According to r2SCAN+rVV10, CuTeSeCl (space group P21/c) has a volume of the conventional unit cell (16 atoms) of 399.4 Å³ and a volume per atom of 24.96 Å³.

According to r²SCAN, Ca2AuAl (space group P21/m) has a conventional cell volume (8 atoms) of 215.9 Å³ and a volume per atom of 26.99 Å³.

At the r²SCAN level, Ta3Ag (space group Pm-3n) shows a unit-cell volume of 141.7 Å³ and a number of formula units Z of 2.

According to GGA-PBEsol, Pd9Mg2Zn (space group P-3m1) has a cell volume (12 atoms) of 175.9 Å³ and a volume per atom of 14.66 Å³.

According to PBE+D3, GdPt (space group Pnma) has a cell volume V of 175.8 Å³, a number of formula units Z of 4 and a volume per atom of 21.97 Å³.

According to r2SCAN+U, Na6Mg3CrSi2O12 (space group P1) has a cell volume of 617.3 Å³ and a number of atoms in the cell of 48.

According to HSE12s, BaFeCoP2 (space group I-4m2) has a unit-cell volume (Z = 2) of 171.7 Å³ and a volume per atom of 17.17 Å³.

According to r²SCAN, AlInF4 (space group C2/c) has a unit cell volume of 321.8 Å³ and a number of formula units Z of 4.

According to PET-OMat-S (machine-learned potential), ZrTi2N3 (space group C2/c) has a unit cell volume of 252.9 Å³ and a number of formula units Z of 4.

At the PW91 level, Cu (space group Fm-3m) shows a unit-cell volume (4 atoms) of 47.77 Å³ and a volume per atom of 11.94 Å³.

According to OFR2, Mn3Mo (space group Immm) has a unit-cell volume (Z = 2) of 96.89 Å³.

At the r2SCAN+D3(BJ) level, Mg5SeTe4 (space group I-4m2) shows a volume of the unit cell of 631.7 Å³ and a number of formula units Z of 2.

According to SevenNet-l3i5 (machine-learned potential), In4NAs3 (space group Pmm2) has a unit cell volume of 201.9 Å³, a number of formula units Z of 1 and a volume per atom of 25.23 Å³.

At the PET-OMat-S (machine-learned potential) level, In2Ga2SbAs3 (space group Cm) shows a conventional cell volume of 450.4 Å³ and a number of atoms in the cell of 16.

At the LDA level, CSi3 (space group Cm) shows a volume of the conventional unit cell (Z = 4) of 233.1 Å³.

At the r²SCAN level, Y7Cu16Sc8GaTe32 (space group Cm) shows a unit cell volume of 3508 Å³ and a number of formula units Z of 2.

At the r2SCAN+U level, Ba2LaCu2NbO8 (space group I4/mcm) shows a unit cell volume of 761.0 Å³ and a number of formula units Z of 4.

At the PET-OMAD-S (machine-learned potential) level, ZrCu2Si2 (space group Fmmm) shows a unit cell volume of 280.7 Å³ and a number of formula units Z of 4.

At the r²SCAN level, ZrCoGa (space group P-62m) shows a volume of the conventional unit cell of 143.5 Å³ and a number of formula units Z of 3.

At the r2SCAN+SOC level, Ta2Nb4C3N3 (space group P3m1) shows a unit cell volume of 130.7 Å³, a number of formula units Z of 1 and a volume per atom of 10.89 Å³.

At the r2SCAN+rVV10 level, BiBO3 (space group P6322) shows a unit-cell volume (10 atoms) of 129.8 Å³.

According to r2SCANh, LaPdBi (space group F-43m) has a cell volume (12 atoms) of 330.4 Å³.

At the HSE level, InAl7As7P (space group Cm) shows a volume of the conventional unit cell of 740.7 Å³ and a number of atoms in the cell of 32.

According to GGA-PBE, CoNiGeSi (space group Pmn21) has a conventional cell volume (Z = 2) of 102.3 Å³.